Cr₂ThB₆ [Immm, no. 71] by r2SCAN → B 2p PDOS per atom integrated over occupied states 2.4, occupied B 2p band centre relative to EF -4.98 eV
VNa₆I₈ [Fm3̄m, no. 225] by r2SCAN with spin–orbit coupling → V orbital moment for magnetization along the c axis 0.015 Bohr magnetons, mL(V) with spins along the a direction 0.015 Bohr magnetons
Te (tellurium) [Pm3̄m, no. 221], at 3 GPa by PBEsol → lattice constant a 3.102 Å, crystallographic density Dx 7.096 g/cc, average nearest-neighbor distance 3.102 Å, minimum first-shell coordination distance d_min of Te 3.102 Å, distance from Te to its farthest first-shell neighbor 3.102 Å, change in cell volume -4.466 % [measured: Te (hexagonal-rhombohedral, P3121) at ambient pressure: density = 6.24 g/cm³ (293 K)]
galenobismutite (Bi₂PbS₄) by r2SCAN+D3, Reuss's bound, as under hydrostatic pressure → K0 19 GPa [measured: bulk modulus = 43.9 GPa (galenobismutite, single crystal, single-crystal X-ray diffraction)]
IrInSe₃ [C2/m, no. 12] by r2SCAN+rVV10 → electron eff. mass (8° off the (100) normal) 0.53 mₑ, electron effective mass along b 0.70 mₑ, effective electron mass at 8° to the c direction 1.6 mₑ
HfGe/germanium(110) Schottky junction by r2SCAN → specific interfacial energy 1.13 J m⁻²
Mo on InP(001) by r2SCAN with HSE06 band edges (remark: this method failed a lab check: a barrier's change between two contacts on one III–V crystal; this method failed a lab check: a barrier's change between two nitrides or other such compounds on Si or Ge) → n-type SBH 0.33 eV, p-type SBH 1.01 eV
AgCu5P [P4/mmm] by r2SCAN → lattice constant a 3.861 Å, c-axis length 6.211 Å, crystallographic density Dx 8.191 g/cc, average nearest-neighbor distance 2.416 Å, minimum first-shell coordination distance d_min of Ag 2.646 Å, distance from Ag to its farthest first-shell neighbor 2.730 Å